Simulation summary

Crystal & Space group & System & Method & Remark & Result & experiment \\
\hline
orthorhombic Mg$_3$WN$_4$ & No. 31 & - & DFT (r2SCAN) & - & heat capacity at 50 K and constant volume 14.4 J/(mol K); heat capacity at 100 K and constant volume 46.4 J/(mol K); heat capacity at 200 K and constant volume 104.8 J/(mol K); heat capacity at 298 K and constant volume 140.0 J/(mol K); heat capacity at 600 K and constant volume 180.0 J/(mol K); heat capacity at 1000 K and constant volume 192.0 J/(mol K) & - \\
orthorhombic NiGeTe & No. 31 & - & DFT (r2SCAN) & - & ΔE$_{hull}$ 61 meV per atom; cohesive energy E$_c$ 3.75 eV/atom; DOS(E$_F$) 0.39 per eV per atom; band value of the electronic specific heat coefficient 2.79 mJ/(mol K²); crystallographic density D$_x$ 7.50 g/cm³; spin-orbit-corrected formation energy per atom -0.143 eV/atom & - \\
hexagonal La$_2$Pd$_6$Ge$_3$ & No. 189 & - & DFT (r2SCAN) & - & ΔE$_{hull}$ 46 meV per atom; cohesive energy E$_c$ 4.80 eV/atom; DOS(E$_F$) 0.61 per eV per atom; band value of the electronic specific heat coefficient 15.8 mJ/(mol K²); crystallographic density D$_x$ 8.83 g/cm³ & - \\
cubic TiV$_2$In & No. 225 & double counting: fixed, bands: pbesol, kelvin: 600 & PBEsol+DMFT at 600 K with a fixed double counting & - & magnetic-ion share of the DMFT DOS at the gap edge where that share is smaller (0 if gapless or if a wide band sets the gap) 0.00 %; electronic heat capacity coefficient by DMFT 36.8 mJ/(mol K²) & - \\
tetragonal Zr$_5$Ru$_4$Al & No. 123 & - & DFT (r2SCAN) & - & ΔE$_{hull}$ 53 meV per atom; cohesive energy E$_c$ 6.36 eV/atom; DOS(E$_F$) 0.46 per eV per atom; band value of the electronic specific heat coefficient 10.9 mJ/(mol K²); crystallographic density D$_x$ 8.32 g/cm³ & - \\
amorphous aluminum hafnium oxide (Hf/(Al+Hf) = 0.07) & - & - & r²SCAN+rVV10 & a learned potential made the glass & S$_{vib}$(300 K) 1.62 k_B per atom; zero-point energy 89.3 meV per atom & - \\
monoclinic Th(AsO$_4$)F & No. 12 & - & DFT (r2SCAN) & - & heat capacity at 50 K and constant volume 29.4 J/(mol K); heat capacity at 100 K and constant volume 67.2 J/(mol K); heat capacity at 200 K and constant volume 112.0 J/(mol K); heat capacity at 298 K and constant volume 134.4 J/(mol K); heat capacity at 600 K and constant volume 160.3 J/(mol K); heat capacity at 1000 K and constant volume 168.7 J/(mol K) & - \\
tetragonal TiIr$_2$Ga & No. 139 & -3% uniaxial strain along [001] & PBEsol+DMFT & - & coefficient of the T-linear term in the electronic heat capacity 2.428 mJ/(mol K²) & - \\
tetragonal TaNbAl$_6$ & No. 123 & - & DFT (r2SCAN) & - & ΔE$_{hull}$ 0.0 meV per atom; cohesive energy E$_c$ 4.92 eV/atom; DOS(E$_F$) 0.14 per eV per atom; band value of the electronic specific heat coefficient 2.72 mJ/(mol K²); crystallographic density D$_x$ 5.76 g/cm³; spin-orbit-corrected formation energy per atom -0.423 eV/atom & - \\
trigonal BaRhIrO$_6$ & No. 149 & - & DFT (r2SCAN) & - & heat capacity at 50 K and constant volume 38.7 J/(mol K); heat capacity at 100 K and constant volume 76.5 J/(mol K); heat capacity at 200 K and constant volume 135.9 J/(mol K); heat capacity at 298 K and constant volume 171.0 J/(mol K); heat capacity at 600 K and constant volume 207.9 J/(mol K); heat capacity at 1000 K and constant volume 218.7 J/(mol K) & - \\
orthorhombic Sc$_4$AsS$_2$ & No. 63 & - & DFT (r2SCAN) & - & ΔE$_{hull}$ 11 meV per atom; cohesive energy E$_c$ 5.23 eV/atom; DOS(E$_F$) 0.54 per eV per atom; band value of the electronic specific heat coefficient 8.96 mJ/(mol K²); crystallographic density D$_x$ 3.94 g/cm³ & - \\
amorphous Ge33Te47Se20 & - & - & r²SCAN+rVV10 & a learned potential made the glass & S$_{vib}$(300 K) 5.39 k_B per atom; zero-point energy 22.8 meV per atom & - \\
KSrMnBr6 & P-31c & - & r²SCAN+U+rVV10 & - & ΔE$_{hull}$ 116 meV per atom; DOS(E$_F$) 1.13 per eV per atom; band value of the electronic specific heat coefficient 24.03 mJ/(mol K²); crystallographic density D$_x$ 3.58 g/cm³ & - \\
tetragonal zinc germanium phosphide (ZnGeP$_2$) & No. 115 & - & DFT (r2SCAN) & - & heat capacity at 50 K and constant volume 18.8 J/(mol K); heat capacity at 100 K and constant volume 44.4 J/(mol K); heat capacity at 200 K and constant volume 75.6 J/(mol K); heat capacity at 298 K and constant volume 87.2 J/(mol K); heat capacity at 600 K and constant volume 96.4 J/(mol K); heat capacity at 1000 K and constant volume 98.4 J/(mol K) & ZnGeP2 (I-42d): heat capacity 78.4 J/(mol K) (single crystal) \\
tetragonal HfVGe & No. 129 & - & PBEsol+DMFT & - & coefficient of the T-linear term in the electronic heat capacity 3.342 mJ/(mol K²) & - \\
tetragonal BaMg$_9$Al$_2$ & No. 141 & - & DFT (r2SCAN) & - & ΔE$_{hull}$ 4 meV per atom; cohesive energy E$_c$ 2.13 eV/atom; DOS(E$_F$) 0.46 per eV per atom; band value of the electronic specific heat coefficient 12.8 mJ/(mol K²); crystallographic density D$_x$ 2.33 g/cm³ & - \\